[r2SCAN+SOC] InS [#166], hole transport: Seebeck coefficient at 600 K (doping 1e+18 per cm³) = 557 μV/K, Seebeck coefficient at 600 K (doping 1e+19 per cm³) = 360 μV/K, Seebeck coefficient at 600 K (doping 1e+20 per cm³) = 174 μV/K, Seebeck coefficient at 600 K (doping 1e+21 per cm³) = 50 μV/K
[HSE06+SOC] calcite-type NNaO3, negative charge carriers (e⁻): Seebeck coefficient at 600 K (doping 1e+18 per cm³) = -705 μV/K, Seebeck coefficient at 600 K (doping 1e+19 per cm³) = -507 μV/K, Seebeck coefficient at 600 K (doping 1e+20 per cm³) = -310 μV/K, Seebeck coefficient at 600 K (doping 1e+21 per cm³) = -128 μV/K
[r2SCAN+SOC] Cl4CuGa [#112], hole transport (remark: The holes are so heavy that they may hop rather than move in bands, which the calculation assumes): Seebeck coefficient at 600 K (doping 1e+18 per cm³) = 851 μV/K, Seebeck coefficient at 600 K (doping 1e+19 per cm³) = 652 μV/K, Seebeck coefficient at 600 K (doping 1e+20 per cm³) = 454 μV/K, Seebeck coefficient at 600 K (doping 1e+21 per cm³) = 259 μV/K
[HSE06+SOC] Ca4In2N [#141], hole transport: Seebeck coefficient at 600 K (doping 1e+18 per cm³) = 14 μV/K, Seebeck coefficient at 600 K (doping 1e+19 per cm³) = 14 μV/K, Seebeck coefficient at 600 K (doping 1e+20 per cm³) = 14 μV/K, Seebeck coefficient at 600 K (doping 1e+21 per cm³) = 15 μV/K
[HSE06+SOC] Ba5Nb2O9(O2) [C2/c], holes: Seebeck coefficient at 600 K (doping 1e+18 per cm³) = 705 μV/K, Seebeck coefficient at 600 K (doping 1e+19 per cm³) = 507 μV/K, Seebeck coefficient at 600 K (doping 1e+20 per cm³) = 308 μV/K, Seebeck coefficient at 600 K (doping 1e+21 per cm³) = 105 μV/K
[HSE06+SOC] Na2HPO4·H2O [#2], negative charge carriers (e⁻): Seebeck coefficient at 600 K (doping 1e+18 per cm³) = -494 μV/K, Seebeck coefficient at 600 K (doping 1e+19 per cm³) = -299 μV/K, Seebeck coefficient at 600 K (doping 1e+20 per cm³) = -124 μV/K
[r2SCAN+SOC] Cu3O4V [#121], negative charge carriers (e⁻) (remark: The undoped crystal's own electrons and holes change the coefficient by 10 μV/K or more up to 10¹⁹ per cm³ at 600 K and up to 10¹⁹ at 900 K, and the second set's often at heavier doping and lower temperature too. Those values hang on the gap, and on giving electrons and holes the same relaxation time. r2SCAN usually makes a gap too narrow. HSE06 gives these bands a gap of 1.79 eV): Seebeck coefficient at 600 K (doping 1e+18 per cm³) = -283 μV/K, Seebeck coefficient at 600 K (doping 1e+19 per cm³) = -295 μV/K, Seebeck coefficient at 600 K (doping 1e+20 per cm³) = -142 μV/K, Seebeck coefficient at 600 K (doping 1e+21 per cm³) = -54 μV/K
[r2SCAN+SOC] CaF8O2V2 [#12], hole transport: Seebeck coefficient at 600 K (doping 1e+18 per cm³) = 829 μV/K, Seebeck coefficient at 600 K (doping 1e+19 per cm³) = 631 μV/K, Seebeck coefficient at 600 K (doping 1e+20 per cm³) = 433 μV/K, Seebeck coefficient at 600 K (doping 1e+21 per cm³) = 237 μV/K